First-principles data

| crystal | space group | system | theory | remark | substitution energy [eV] |
|---|---|---|---|---|---|
| cubic Pt-Ag compound PtAg3 | Pm-3m | Cu substitutional on Ag (Cu_Ag), site fraction 1/24 | DFT-HSE06 | - | 0.05 |
| tetragonal In2GaAlSb4 (indium gallium aluminum antimonide) | P-4m2 | Cd substitutional on In (Cd_In) (site 2 of 3), site fraction 1/8 | DFT-PBEsol | - | 0.46 |
| rhombohedral ZnSb2Te | R3m | I substitutional on Te (I_Te), site fraction 1/7 | BEEF-vdW | - | 0.01 |
| monoclinic AcAlS3 (actinium aluminum sulfide) | C2/m | As substitutional on S (As_S) (next to 2 Al), site fraction 1/18 | PET-OMat-S (machine-learned potential) | - | 2.71 |
| trigonal Hf2ZrNb2S10 (hafnium zirconium niobium sulfide) | P3m1 | vanadium substitutional on Nb (site 1 of 2), site fraction 1/6 | vdW-DF2 | doubtful: it includes the strain energy of another functional's geometry | 0.06 |
| tetragonal MoRu3Si2 (molybdenum ruthenium silicide) | P4/mmm | Co substitutional on Ru (Co_Ru) (13-fold site), site fraction 1/12 | DFT-HSE06 | - | 1.16 |
| monoclinic Hg3SSe2 | Cm | Cd substitutional on Hg (Cd_Hg) (next to 1 S and 3 Se), site fraction 1/18 | DFT (LDA) | doubtful: it includes the strain energy of another functional's geometry | -0.67 |
| stishovite (SiO2) | P42/mnm | Na substituting for Si, 1 in 16 | r2SCAN+D3(BJ) | - | 11.75 |
| hexagonal Hf5Si3 (hafnium silicide) | P6_3/mcm | Fe substitutional on Hf (Fe_Hf) (15-fold site), site fraction 1/20 | DFT-r2SCAN | - | 2.33 |
| monoclinic BaAu3Ge (barium gold germanide) | C2/m | As substitutional on Ge (As_Ge), site fraction 1/6 | DFT-HSE06 | - | 0.04 |
| trigonal TaMo3S7Se | P3m1 | As substitutional on S (As_S) (site 3 of 7), site fraction 1/28 | HSE06+D3(BJ) | - | 2.56 |
| trigonal HfNbTe4 (hafnium niobium telluride) | P-3m1 | Bi substitutional on Nb (Bi_Nb), site fraction 1/4 | HSE06+D3(BJ) | doubtful: it includes the strain energy of another functional's geometry | 1.80 |
| rhombohedral La-Pd-Ga-Al compound LaPdGaAl | R3m | Ge substitutional on Ga (Ge_Ga), site fraction 1/8 | DFT-HSE06 | doubtful: it includes the strain energy of another functional's geometry | -0.38 |
| TiPd2 | I4/mmm | Li substituting for Pd, 1 in 18 | DFT-r2SCAN | - | 0.44 |
| tetragonal Pt2Ge (platinum germanide) | I4/mmm | Bi substitutional on Ge (Bi_Ge), site fraction 1/8 | r2SCAN+SOC | - | 2.05 |
| chalcopyrite CdGeAs2 | I-42d | Te substituting for As, 1 in 16 | DFT-r2SCAN | - | 0.66 |